- YAl7N8 (Cm): DFT (r2SCAN) maximum squared thickness-shear coupling factor 11.4 %, maximum clamped-film piezoelectric constant e_31,f 1.28 C/m², maximum piezoelectric energy-harvesting figure of merit (FOM) 16.6 GPa
- BeAsBr (Cmcm): hybrid DFT (HSE06) computed minimum direct band gap 2.14 eV, computed fundamental gap including spin–orbit effects 2.12 eV
- NaGaSiO4 (Pna21), (201) surface: DFT (r2SCAN) (remark: may be polar) specific surface energy 1.06 J m⁻²
- Cs2N2S (C2/c): hybrid DFT (HSE06) computed minimum direct band gap 2.29 eV, computed fundamental gap including spin–orbit effects 2.11 eV
- Al3Au2RhZr3 (P-62m): DFT (r2SCAN) ρλ along the worst axis 52.2 ×10⁻¹⁶ Ω m²
- Y6SeO12 (R-3), F on O's site, site 18f at 0.03 0.23 0.4, in equilibrium with the phases into which the crystal would decompose: r2SCAN with HSE06 band edges (remark: further charges may be stable) energy of formation for net charge +1 with the electron chemical potential at the VBM -1.43 eV
- AlV5 (Cmmm), at 20 GPa: DFT (r2SCAN) lowest q = 0 optical phonon frequency ν_opt (minus sign if imaginary) 165.9 cm^-1
- BiTeSe3 (P21/m): r2SCAN + SOC (remark: The undoped crystal's own electrons and holes change the coefficient by 10 μV/K or more up to 10²¹ per cm³ at 300 K, up to 10²¹ at 600 K and up to 10²¹ at 900 K, and the second set's often at heavier doping and lower temperature too. Those values, of which some even have their sign reversed, hang on the overlap, and on giving electrons and holes the same relaxation time. r2SCAN can close a real gap. HSE06 gives these bands no gap) Seebeck coefficient S of the undoped material at 300 K -1 μV K⁻¹, Seebeck coefficient S of the undoped material at 600 K -2 μV K⁻¹, Seebeck coefficient S of the undoped material at 900 K -5 μV K⁻¹
- Zn2Hf3Sc2 (R3m): DFT (r2SCAN) ω_p 2.06 eV, Fermi velocity v_F (rms) 2.63 ×10⁵ m/s, bulk resistivity × electron mean free path 32.8 ×10⁻¹⁶ Ω m², minimum unscreened plasma frequency 1.97 eV, maximum Drude plasma frequency 2.10 eV, ρλ product along the best axis 32.6 ×10⁻¹⁶ Ω m²
- LaCN2I (P21/m): PET-OMAD-S (machine-learned potential) volume per atom 18.3 A^3/atom
- MgO2H2(0001)/MgF2(110) stack, fit 2: r2SCAN+rVV10 W_sep 0.238 J m⁻², shortest nearest-neighbor distance across the interface 1.81 Å, potential step due to the interface dipole -0.488 eV
- Mg2CrTaN4 (P2/m), -1.5% uniaxial strain along [100]: hybrid DFT (HSE06) highest spin moment of any atom 2.780 Bohr magnetons, strain energy 3.249 meV atom⁻¹, tension-positive uniaxial stress -6.810 GPa
- MnPd4Pt4 (I4/mmm): DFT (r2SCAN) magnitude of the Pd quadrupole coupling constant 25.3 MHz, position of the highest-frequency peak in the palladium NQR spectrum 7.07 MHz
- BaCuSe2O6 (Pmn21): r2SCAN+U Curie temperature T_C 5.8 K, molecular-field ordering temperature 14 K, T_CW 14 K, energy span of the magnon dispersion 14 meV, spin-wave stiffness constant D 17 meV Å², exchange stiffness coefficient 0.04 pJ/m
- rutile VO2 (P42/mnm): r2SCAN+U magnetic polarization J 0.39 T
- Rb2WO4 (C2/m): DFT (r2SCAN) elastic tensor component C44 6.2 GPa, elastic tensor component C55 5.9 GPa, elastic tensor component C66 8.9 GPa, elastic tensor component C15 0.9 GPa, elastic tensor component C25 2.0 GPa, elastic tensor component C35 2.4 GPa
- ZnNiPr (P-62m): DFT (r2SCAN) interband contribution to ε_2 at 0.5 eV 94, interband contribution to ε_2 at 0.75 eV 59, interband contribution to ε_2 at 1 eV 40, interband contribution to ε_2 at 1.25 eV 33, interband contribution to ε_2 at 1.5 eV 23, interband contribution to ε_2 at 2 eV 21
- YSF (yttrium fluorosulfide) (Pnma), -2% biaxial strain in the (001) plane: DFT (r2SCAN) lowest q = 0 optical phonon frequency ν_opt (minus sign if imaginary) 40.04 cm^-1, average ε_∞ 4.225, direction-averaged n(0) 2.055
- Al6Ti(100) slab (C2/m), 9.5 Å film: HSEsol computed electronic band gap 0.00 eV
- Si-Ca-O-N glass (cation ratio Si:Ca = 63:37, N/(N+O) = 0.48): r2SCAN+rVV10 (remark: a learned potential made the glass) electronic contribution to the dielectric constant 3.34, static dielectric constant ε_0 10.2
- Mo2ScAgO8 (P-3m1), n-type conduction: HSE06 + SOC S at carrier concentration 1e+18 cm⁻³ and T = 300 K -712 μV K⁻¹, S at carrier concentration 1e+19 cm⁻³ and T = 300 K -514 μV K⁻¹, S at carrier concentration 1e+20 cm⁻³ and T = 300 K -319 μV K⁻¹, S at carrier concentration 1e+21 cm⁻³ and T = 300 K -143 μV K⁻¹
- Pd2S (P42/nnm): DFT (r2SCAN) volume per atom 18.2 A^3/atom
- PtNiY3(10-1) slab (P21/m), no spin: DFT (r2SCAN) work function 3.33 eV
- Ta3NbGa2C2 (P3m1): DFT (r2SCAN) niobium electric field gradient (V_zz) 3.64 ×10²¹ V/m², asymmetry parameter of the electric field gradient at Nb 0.00, magnitude of the Nb quadrupole coupling constant 28.1 MHz, position of the highest-frequency peak in the niobium NQR spectrum 4.69 MHz